Q: What does r²SCAN give for the (100) surface plane of celestine (SrSO₄) (top layer O, then S, 2 O and Sr)?
A: The E_surf is 0.75 J/m^2.

Q: What does r²SCAN give for the (100) surface plane of Mn2 N1 P1 Y1 (space group Cmcm) (3.6 Å slab)?
A: The E_surf is 1.51 J/m^2.

Q: What does r²SCAN give for the (010) surface plane of La3 O1 Zn1 (space group Cmcm)?
A: The E_surf is 0.77 J/m^2.

Task: estimate the r2SCAN+rVV10 result for the (001) surface plane of Au1 Pr1 Sb2 (space group P4/nmm) (top layer a half-occupied layer of Sb, then Pr).
Answer: E_surf 0.97 J/m^2

Task: estimate the r²SCAN result for the (10-10) surface plane of In1 N2 Y3 (space group P6₃/mmc).
Answer: E_surf 1.08 J/m^2

Task: estimate the r²SCAN result for the (120) surface plane of Li3 P1 Se4 (space group Pmn2₁).
Answer: E_surf 0.23 J/m^2

Task: estimate the r2SCAN+rVV10 result for the (210) surface of Mg2SnSiN4 (space group Pc) (remark: may be polar).
Answer: E_surf 2.15 J/m^2

Task: estimate the r²SCAN result for the (011) surface of RuGa15Bi8P8 (space group P1).
Answer: E_surf 0.59 J/m^2

Q: What does r²SCAN give for the (100) surface of L10 CuAu (space group P4/mmm) (ending in half a plane of Cu over Au)?
A: The E_surf is 1.29 J/m^2.

Task: estimate the r²SCAN result for the (010) surface plane of ordered Hf₀.₅Zr₀.₅O₂ (space group Cmmm).
Answer: E_surf 1.18 J/m^2

Task: estimate the HSE06 result for the (10-10) surface plane of Al3 Hf3 Ir1 Si2 (space group P-62m) (17.0 Å slab) (remark: doubtful: it includes the strain energy of another functional's geometry).
Answer: E_surf 1.53 J/m^2

Q: What does r²SCAN give for the (211) surface plane of antifluorite Rb₂O?
A: The E_surf is 0.30 J/m^2.

Q: What does r²SCAN give for the (30-1) surface plane of C3 Ca2 Mg1 O9 (space group C2)?
A: The E_surf is 0.47 J/m^2.

Task: estimate the r2SCAN+rVV10 result for the (101) surface of Sb2F7 (space group P21/m) (ending in F over 3 F).
Answer: E_surf 0.22 J/m^2

Task: estimate the r²SCAN result for the (10-10) surface plane of Lu1 N3 Zn3 (space group P6₃/mmc).
Answer: E_surf 1.34 J/m^2

Q: What does r²SCAN give for the (001) surface plane of La2 Pb5 Sn3 (space group P4/mmm)?
A: The E_surf is 0.30 J/m^2.